Simulation summary

r²SCAN predicts that BaSr2RhO5 (space group Immm) has a total magnetic moment per formula unit of 0.00 μB.
rVV10 gives MnNiPdSe₆ (space group P312, No. 149) (remark: not the ground state) a M_tot of 2.75 μB per formula unit.
GGA-PBE predicts that HfMn2P (space group I41/amd) has a M_tot of 0.00 μB per formula unit.
r²SCAN+rVV10 gives NdInS₂ (space group Fd3̄m, No. 227) (remark: 4f moments left out) a total spin moment of 0.00 μB/formula unit.
r²SCAN+rVV10 predicts that MgO (space group Fm3̄m, No. 225) has a magnetic moment of 0.00 μB per formula unit.
r²SCAN gives ZnWF₆ (space group R3̄, No. 148) (remark: the magnetic order is undecided) a net magnetic moment of 0.00 μB/formula unit.
GGA-PBEsol predicts that Rb₂LiMnH₆ (space group P3̄m1, No. 164) has a total magnetic moment per formula unit of 2.0 Bohr magnetons.
r²SCAN gives Zr₂MnFe₃ (space group P6₃/mmc, No. 194) a net moment per formula unit of 7.33 μB.
r²SCANh predicts that V₃Ni₁₀Si (space group C2/m, No. 12) (remark: the magnetic order is undecided) has a total spin moment of 0.99 μB/formula unit.
r²SCAN predicts that NbMoO₂ (space group Pm, No. 6) (remark: the magnetic order is undecided) has a net magnetic moment of 0.3 μB/formula unit.
r²SCAN predicts that Sr₂Be₂AsP₃ (space group Imm2, No. 44) has a magnetic moment of 0.00 μB/formula unit.
r²SCAN gives LaNbSi (space group P4/nmm, No. 129) a net moment per formula unit of 0.62 μB.
r²SCAN gives PtAgRu₄ (space group P4/mmm, No. 123) (remark: another spin order may be lower) a magnetic moment of 5.11 μB per formula unit.
r²SCAN gives Ca₃PbS₄ (space group P2₁/m, No. 11) a magnetic moment per formula unit of 0.00 μB.
r²SCAN gives Ti₃HgN (space group Cmcm, No. 63) a total magnetic moment per formula unit of 0.00 μB.
r²SCAN predicts that ErSF (space group P4/nmm, No. 129) (remark: not the ground state) has a magnetic moment per formula unit of 2.98 μB.